DFT results

PET-OMat-S (machine-learned potential) gives tetragonal CoIr2Ti [P4mm] a unit cell volume (4 atoms) of 56.81 Å³.

r2SCAN meta-GGA predicts that Ca2Mo2NO5 [P4/mmm] has a unit cell volume of 120.6 Å³ and a number of atoms in the cell of 10.

r2SCAN meta-GGA gives trigonal BrCa2H3 [P-3m1] a unit cell volume (Z = 1) of 90.00 Å³.

r2SCAN+U gives rhombohedral CoGeIn2O6 [R3] a unit cell volume (hexagonal axes) of 334.2 Å³, a number of formula units Z of 3 and a volume per atom of 11.14 Å³.